Computed values

Compound & Space group & Case & Functional & Remark & Result \\
\hline
hexagonal La$_2$O$_3$ & - & $\mathrm{N_{O}}$ defect & r²SCAN & - & metastable (+1/0) defect level above the top of the valence band 0.86 eV \\
beta-Ga$_2$O$_3$ & - & $\mathrm{Hf_{Ga}}$-$\mathrm{S_{O}}$ complex & r²SCAN & Hf_Ga–S_O(+5) may not be converged; the host may rearrange around Hf_Ga–S_O(+5) & metastable (+5/+4) defect level above the top of the valence band 0.38 eV \\
wurtzite AlN & P63mc & Sn on Al's site & HSE06 & - & metastable (+1/0) defect level above the top of the valence band 4.70 eV; metastable donor ionization energy (+1/0) 0.90 eV; metastable acceptor ionization energy (0/-1) 4.34 eV; metastable (0/-1) defect level below the bottom of the conduction band 1.26 eV \\
quartz-type GeO$_2$ & - & $\mathrm{Y_{Ge}}$-$\mathrm{V_{O}}$ complex & HSE06 & - & metastable (+1/0) defect level above the top of the valence band 3.74 eV; metastable donor ionization energy (+1/0) 1.72 eV \\
wurtzite GaN & - & $\mathrm{As_{N}}$-$\mathrm{Be_{i}}$ complex & HSE06 & the host may rearrange around As_N–Be_i(0) & metastable (+1/0) defect level above the top of the valence band 2.77 eV; metastable donor ionization energy (+1/0) 0.43 eV \\
zinc blende GaAs & F$\bar{4}$3m & $\mathrm{Si_{As}}$-$\mathrm{V_{As}}$ complex & HSE06 & - & metastable (-1/-2) defect level above the top of the valence band 0.93 eV; metastable (-1/-2) defect level below the bottom of the conduction band 0.41 eV \\
Si2N2O & Cmc21 & F on O's site next to a vacancy of N & PBE0 & F_O–v_N(0) can rearrange into a lower defect; F_O–v_N can rearrange into a lower defect & metastable (+1/0) defect level above the top of the valence band 2.52 eV \\
alpha-quartz SiO2 & P3221 & As on Si's site next to As on Si's site & HSE06 & - & metastable (+2/+1) defect level above the top of the valence band 2.98 eV; metastable (+2/+1) defect level below the bottom of the conduction band 4.80 eV \\